Computed values

ordered Hf0.5Ti0.5PdCuIn (#115) / r2SCAN meta-GGA / wavelength of the dip in R(λ) 440 nm / reflectivity at the bottom of the spectral dip 38 %
VPdTe4 (Cm) / rVV10 / mean layer spacing 6.243 Å
Sr4LaY3Te8 (#166) / r²SCAN+rVV10 / plasma energy ħω_p 3.62 eV / rms band velocity at the Fermi level 6.11 ×10⁵ m/s / product of electrical resistivity ρ and carrier mean free path λ 23.9 ×10⁻¹⁶ Ω m² / lowest free-carrier plasma energy 3.02 eV / plasma frequency along the direction where it is highest 3.89 eV / resistivity × MFP along the best axis 21.0 ×10⁻¹⁶ Ω m²
(110)-oriented Au4Al3 surface (#139), 7.3 Å thick film / SevenNet-0 (machine-learned potential) / surface energy γ 0.4 J/m²
ordered Hf0.5Ti0.5Ni (#11) / r2SCAN meta-GGA / resistivity × MFP, worst axis 17.5 ×10⁻¹⁶ Ω m²
NiAs-type niobium(II) sulfide (#194) / r2SCAN meta-GGA / plasma energy ħω_p 6.36 eV / rms band velocity at the Fermi level 5.87 ×10⁵ m/s / product of electrical resistivity ρ and carrier mean free path λ 7.90 ×10⁻¹⁶ Ω m² / lowest free-carrier plasma energy 6.17 eV / plasma frequency along the direction where it is highest 6.45 eV / resistivity × MFP along the best axis 7.62 ×10⁻¹⁶ Ω m²
(100)-oriented YTi2Al4 surface (#139), top layer 2 Al, then YTi2 / r2SCAN meta-GGA / workfunction 4.4 eV
divanadium pentoxide (V2O5) (#2) / r2SCAN meta-GGA / linear pressure coefficient of E_g -1.6 meV/GPa / calculated change in band gap per unit volumetric strain 0.07 eV / calculated hydrostatic deformation potential of the lowest direct gap (dE/d ln V) 0.48 eV / hydrostatic bulk modulus 47.9 GPa; vs experiment: V2O5 (Pmmn): bulk modulus 50 GPa
ruthenium monophosphide (RuP) (#62) / r2SCAN meta-GGA / fractional change in magnetic moment per fractional change in volume 1.53 / hydrostatic bulk modulus 204 GPa
Ca6N3HBr2 (#164) / r2SCAN meta-GGA / basal-plane hole effective mass 4.5 m_0
ordered Ga0.2Al0.8N (#87), -3% uniaxial strain parallel to [100] / mBJ / hole effective mass (harmonic mean over directions) 0.660 m_0
Cu2MgSiSeS3 (#8), V_Cu center / r²SCAN with HSE06 band edges / transition level ε(-/0) measured from the VBM 0.17 eV / transition level ε(-/0) measured down from the CBM 2.52 eV